Formula, Space group, System, Theory, Remark, Result
Ba3 S4 Sn1 Te1, "Cmcm, No. 63", -, r²SCAN+rVV10, -, mean on-site interatomic force constant (IFC) for Ba 53 N/m; mean on-site interatomic force constant (IFC) for Sn 282 N/m; mean on-site interatomic force constant (IFC) for Te 55 N/m; mean on-site interatomic force constant (IFC) for S 104 N/m
Ca3B2N4, Pnnm, "Be on B's site, site 8h at 0.24 0.0 0.26", r²SCAN with HSE06 band edges, further charges may be stable, luminescence band width at 300 K for capture of an electron by the defect with charge 0 0.54 eV
La-Ni compound La₂Ni₃, "Cmcm, No. 63", -, r²SCAN, -, Drude plasma frequency 2.30 eV; root-mean-square Fermi velocity 2.32 ×10⁵ m/s; ρ0λ product 24.7 ×10⁻¹⁶ Ω m²; minimum unscreened plasma frequency 1.60 eV; largest principal value of ωp 2.74 eV; figure of merit ρλ along the optimal transport axis 19.0 ×10⁻¹⁶ Ω m²
Ti-Co-Zn compound TiCoZn, "P4mm, No. 99", -, r²SCAN, -, saturation magnetization 0.13 T; spin polarization ratio at the Fermi level 43 %
V-Co compound VCo, "Pm3̄m, No. 221", -, r²SCAN, -, interband imaginary permittivity ε″ at 0.5 eV 56; interband imaginary permittivity ε″ at 0.75 eV 29; interband imaginary permittivity ε″ at 1 eV 22; interband imaginary permittivity ε″ at 1.25 eV 15; interband imaginary permittivity ε″ at 1.5 eV 17; interband imaginary permittivity ε″ at 2 eV 32
HfZr3Ti5, P-6m2, -, r²SCAN, -, mean atomic volume 20 Å^3/atom
niobium aluminum carbide Nb₄AlC₂, "P6₃/mmc, No. 194", -, r²SCAN, -, average surface energy of the equilibrium crystal shape 2.40 J m-2; fractional area of the dominant set of symmetry-equivalent faces on the Wulff polyhedron 43 %; flatness of the equilibrium crystal habit 1; elongation of the equilibrium morphology 1.01; sphericity of the Wulff shape 0.95; energy of formation for a particle 5 nanometres in size -0.265 eV per atom
Ni-Pt compound Ni₅Pt₇, "Cmmm, No. 65", -, r²SCAN, -, magnitude of the Ni spin magnetic moment with spin-orbit coupling 0.94 Bohr magnetons; magnitude of the Pt spin magnetic moment with spin-orbit coupling 0.30 Bohr magnetons; total spin magnetic moment with spin-orbit coupling 6.42 μB per formula unit
bismuth aluminum selenide BiAlSe, "P2₁/m, No. 11", at 600 K, r²SCAN+rVV10, -, median vg of heat-carrying phonons along the κ_max direction 1.5 km s⁻¹; median phonon scattering time for heat-carrying modes in the direction of best heat conduction 6.3 ps
BaPbTeO6, P312, -, "r²SCAN, harmonic", -, "min. optical phonon freq. at Γ (DFT-r2SCAN, neg. if imag.) 90 1/cm; highest optical phonon frequency at the Gamma point calculated with r2SCAN without LO/TO splitting 670 1/cm; lowest phonon frequency at cell-doubling wave vectors from r2SCAN (negative values denote imaginary modes) 30 1/cm; frequency of the most unstable phonon mode from r2SCAN (negative, or 0 if all modes are stable) 0 1/cm; maximum phonon wavenumber at the r2SCAN level 674 1/cm; avg. phonon freq. (DFT, r2SCAN) 336 1/cm"
potassium nickel oxide KNi₂O₄, "P1̄, No. 2", -, r²SCAN+U, -, energy above the ground-state hull 45 meV/atom; ρ 4.17 g cm⁻³
Pt2 S3 Se1, "Cm, No. 8", "nanosheet, 1 layer", HSE06+D3, -, cleavage energy Ecl 0.3 J m-2